compound  space group  theory  L* (CIELAB colour)  CIE a*  b* coordinate in CIELAB colour space  CIELAB chroma
SrAg3Bi2  C2/m  r2SCAN+rVV10  78  -1  -1  2